Calculated properties

MoRhPt₆ [No. 12] by DFT (r2SCAN) -> mean Bader atomic volume of molybdenum 11.9 Å^3, mean Bader atomic volume of rhodium 13.8 Å^3, mean Bader atomic volume of platinum 15.8 Å^3
TiAl [No. 141] by DFT (r2SCAN) -> mean Bader atomic volume of titanium 13.0 Å^3, mean Bader atomic volume of aluminum 19.5 Å^3
CuMn₇(PO₄)₁₂ [No. 1] by r²SCAN+U -> mean Bader atomic volume of copper 7.5 Å^3, mean Bader atomic volume of manganese 6.5 Å^3, mean Bader atomic volume of phosphorus 2.8 Å^3, mean Bader atomic volume of oxygen 14.4 Å^3
C15H10F6S2 [P-1] by r²SCAN+rVV10 -> mean Bader atomic volume of carbon 9.3 Å^3, mean Bader atomic volume of hydrogen 6.4 Å^3, mean Bader atomic volume of sulfur 26.7 Å^3, mean Bader atomic volume of fluorine 15.3 Å^3
Ba₄Sb₂O [No. 107] by r²SCAN+rVV10 -> mean Bader atomic volume of barium 29.5 Å^3, mean Bader atomic volume of antimony 58.5 Å^3, mean Bader atomic volume of oxygen 17.1 Å^3
NbMn₄Pt [No. 216] by DFT (r2SCAN) -> mean Bader atomic volume of niobium 14.6 Å^3, mean Bader atomic volume of manganese 11.9 Å^3, mean Bader atomic volume of platinum 21.1 Å^3
C₂₄H₃₄N₂O₁₀ [No. 2] by r²SCAN+rVV10 -> mean Bader atomic volume of carbon 8.2 Å^3, mean Bader atomic volume of hydrogen 5.6 Å^3, mean Bader atomic volume of oxygen 17.2 Å^3, mean Bader atomic volume of nitrogen 11.9 Å^3
Ba4TiSb4 [P42/nmc] by r²SCAN+rVV10 -> mean Bader atomic volume of barium 31.6 Å^3, mean Bader atomic volume of titanium 13.1 Å^3, mean Bader atomic volume of antimony 55.5 Å^3
half-Heusler LaPdBi by r²SCAN+rVV10 -> mean Bader atomic volume of lanthanum 23.0 Å^3, mean Bader atomic volume of palladium 23.5 Å^3, mean Bader atomic volume of bismuth 35.2 Å^3
TaPd5Ag2 [I4/mmm] by DFT (r2SCAN) -> mean Bader atomic volume of tantalum 12.8 Å^3, mean Bader atomic volume of palladium 16.0 Å^3, mean Bader atomic volume of silver 16.1 Å^3
Sr₅Ag₅Zn₂ [No. 12] by DFT (r2SCAN) -> mean Bader atomic volume of strontium 22.1 Å^3, mean Bader atomic volume of silver 37.0 Å^3, mean Bader atomic volume of zinc 25.0 Å^3
MgAl₈ [No. 139] by DFT (r2SCAN) -> mean Bader atomic volume of magnesium 5.8 Å^3, mean Bader atomic volume of aluminum 17.9 Å^3
CoSb3 [Im-3] by DFT (r2SCAN) -> mean Bader atomic volume of cobalt 13.7 Å^3, mean Bader atomic volume of antimony 26.3 Å^3
K2AcPuSe4 [P2/m] by r²SCAN+rVV10 -> mean Bader atomic volume of potassium 21.9 Å^3, mean Bader atomic volume of actinium 25.7 Å^3, mean Bader atomic volume of plutonium 22.4 Å^3, mean Bader atomic volume of selenium 41.1 Å^3
Hf₂Nb₄C₃As₃ [No. 15] by DFT (r2SCAN) -> mean Bader atomic volume of hafnium 12.1 Å^3, mean Bader atomic volume of niobium 12.8 Å^3, mean Bader atomic volume of carbon 12.8 Å^3, mean Bader atomic volume of arsenic 21.2 Å^3
FeRhAl₂ [No. 123] by DFT (r2SCAN) -> mean Bader atomic volume of iron 17.5 Å^3, mean Bader atomic volume of rhodium 21.8 Å^3, mean Bader atomic volume of aluminum 6.2 Å^3